Q: What does r2SCAN give for CScSnTi (P-3m1, No. 164)?
A: The Ti quadrupolar coupling magnitude is 8.34 MHz, the highest ν_NQR(Ti) is 1.79 MHz, the main component V_zz of the EFG tensor at Sn is -33.1 ×10²¹ V/m² and the asymmetry parameter η of the Sn EFG tensor is 0.00.

Q: What does r2SCAN give for ScZrFe (C2/m)?
A: The Zr quadrupolar coupling magnitude is 16.7 MHz, the highest ν_NQR(Zr) is 4.52 MHz, the main component V_zz of the EFG tensor at Fe is 3.03 ×10²¹ V/m² and the asymmetry parameter η of the Fe EFG tensor is 0.98.

Q: What does r2SCAN give for B2Ru5SnY2 (P4/mbm, No. 127)?
A: The B quadrupolar coupling magnitude is 0.135 MHz and the highest ν_NQR(B) is 0.075 MHz.

Q: What does r2SCAN give for Ni2RuSc5 (I4/mcm, No. 140)?
A: The Ru quadrupolar coupling magnitude is 96.5 MHz and the highest ν_NQR(Ru) is 28.9 MHz.

Task: estimate the r2SCAN result for Au2InAl (P21/m).
Answer: Al quadrupolar coupling magnitude 5.43 MHz and highest ν_NQR(Al) 1.48 MHz

Task: estimate the r2SCAN result for Cu2Pd3V (P4/mmm, No. 123).
Answer: Cu quadrupolar coupling magnitude 3.27 MHz and highest ν_NQR(Cu) 1.80 MHz

Q: What does r2SCAN+U give for Hg2I6RbU (R-3, No. 148)?
A: The I quadrupolar coupling magnitude is 322 MHz and the highest ν_NQR(I) is 96.6 MHz.

Q: What does r2SCAN give for Hf2In3Ti (Cmmm, No. 65)?
A: The Ti quadrupolar coupling magnitude is 14.3 MHz and the highest ν_NQR(Ti) is 3.05 MHz.

Task: estimate the r2SCAN+rVV10 result for CsHgLaS3 (Cmcm, No. 63).
Answer: La quadrupolar coupling magnitude 21.3 MHz and highest ν_NQR(La) 4.31 MHz

Task: estimate the r2SCAN result for B2CaNiRu (I-4m2, No. 119).
Answer: Ni quadrupolar coupling magnitude 8.81 MHz, highest ν_NQR(Ni) 4.41 MHz, main component V_zz of the EFG tensor at Ru 9.33 ×10²¹ V/m², asymmetry parameter η of the Ru EFG tensor 0.00, Ru quadrupolar coupling magnitude 104 MHz and highest ν_NQR(Ru) 31.1 MHz

Q: What does r2SCAN+rVV10 give for Br2I2K2Pd (Pmm2, No. 25)?
A: The Br quadrupolar coupling magnitude is 230 MHz and the highest ν_NQR(Br) is 115 MHz.

Q: What does r2SCAN give for Ba2CaGa2O6 (I4/mmm)?
A: The Ca quadrupolar coupling magnitude is 1.33 MHz, the highest ν_NQR(Ca) is 0.285 MHz, the main component V_zz of the EFG tensor at Ga is 1.93 ×10²¹ V/m², the asymmetry parameter η of the Ga EFG tensor is 0.00, the Ga quadrupolar coupling magnitude is 7.99 MHz and the highest ν_NQR(Ga) is 4.00 MHz.

Q: What does r2SCAN give for GaIrPdSnSr (P4/nmm, No. 129)?
A: The Pd quadrupolar coupling magnitude is 48.2 MHz, the highest ν_NQR(Pd) is 14.5 MHz, the main component V_zz of the EFG tensor at Ga is 0.28 ×10²¹ V/m², the asymmetry parameter η of the Ga EFG tensor is 0.00, the Ga quadrupolar coupling magnitude is 1.16 MHz and the highest ν_NQR(Ga) is 0.582 MHz.

Q: What does r2SCAN give for Lu2Ni2In (P4/mbm)?
A: The Ni quadrupolar coupling magnitude is 26.2 MHz, the highest ν_NQR(Ni) is 13.1 MHz, the main component V_zz of the EFG tensor at In is 10.7 ×10²¹ V/m², the asymmetry parameter η of the In EFG tensor is 0.00, the In quadrupolar coupling magnitude is 200 MHz and the highest ν_NQR(In) is 33.3 MHz.

Task: estimate the r2SCAN result for Ruddlesden–Popper Li2Nb2O7Sr (I4/mmm, No. 139).
Answer: Sr quadrupolar coupling magnitude 2.55 MHz, highest ν_NQR(Sr) 0.425 MHz, main component V_zz of the EFG tensor at Nb -5.07 ×10²¹ V/m², asymmetry parameter η of the Nb EFG tensor 0.00, Nb quadrupolar coupling magnitude 39.2 MHz and highest ν_NQR(Nb) 6.54 MHz

Task: estimate the r2SCAN result for Al3Hf2Ir2NiTi (Amm2, No. 38).
Answer: Ti quadrupolar coupling magnitude 22.3 MHz, highest ν_NQR(Ti) 4.74 MHz, main component V_zz of the EFG tensor at Ni 3.21 ×10²¹ V/m², asymmetry parameter η of the Ni EFG tensor 0.07, Ni quadrupolar coupling magnitude 12.6 MHz and highest ν_NQR(Ni) 6.29 MHz

Q: What does r2SCAN+rVV10 give for Cs3BaMg2Br9 (P-3m1)?
A: The Mg quadrupolar coupling magnitude is 0.343 MHz and the highest ν_NQR(Mg) is 0.103 MHz.

Task: estimate the r2SCAN result for AuMgSr (Pnma, No. 62).
Answer: Mg quadrupolar coupling magnitude 1.78 MHz and highest ν_NQR(Mg) 0.527 MHz

Q: What does r2SCAN+U give for F6MoRb (Immm, No. 71)?
A: The Mo quadrupolar coupling magnitude is 9.31 MHz and the highest ν_NQR(Mo) is 2.79 MHz.

Task: estimate the r2SCAN+rVV10 result for MgGeO3 (P21/m).
Answer: Ge quadrupolar coupling magnitude 28.7 MHz and highest ν_NQR(Ge) 4.68 MHz

Task: estimate the r2SCAN+U+rVV10 result for Al2Cl8Ni (C2/c, No. 15).
Answer: Al quadrupolar coupling magnitude 6.20 MHz and highest ν_NQR(Al) 1.75 MHz

Q: What does r2SCAN give for CsSb(PO4)2 (P-3)?
A: The Sb quadrupolar coupling magnitude is 3.65 MHz, the highest ν_NQR(Sb) is 1.10 MHz, the main component V_zz of the EFG tensor at P is -5.59 ×10²¹ V/m² and the asymmetry parameter η of the P EFG tensor is 0.00.

Q: What does r2SCAN+rVV10 give for BrCl2CsLi2 (Cmcm, No. 63)?
A: The Li quadrupolar coupling magnitude is 0.101 MHz, the highest ν_NQR(Li) is 0.056 MHz, the main component V_zz of the EFG tensor at Br is -3.22 ×10²¹ V/m², the asymmetry parameter η of the Br EFG tensor is 0.38, the Br quadrupolar coupling magnitude is 24.0 MHz and the highest ν_NQR(Br) is 12.3 MHz.

Q: What does r2SCAN give for Ba3Ga2Ge2 (C2/m, No. 12)?
A: The Ge quadrupolar coupling magnitude is 50.5 MHz and the highest ν_NQR(Ge) is 7.83 MHz.